DFT results

Within r²SCAN, CsRbAlF6 (P3m1) is found to have a width of hyperbolic range of 0.08 eV and a mean interband ε2 from 800 to 2500 nm of 2.2.
Y2Ag7Al3 (P2/m) was studied in r²SCAN, where its width of hyperbolic range equals 0.00 eV and its mean interband ε2 from 800 to 2500 nm equals 37.